Calculated properties

## MoNi2 [P6/mmm, #191]
DFT (LDA) results
unit cell volume (Z = 1): 34.66 Å³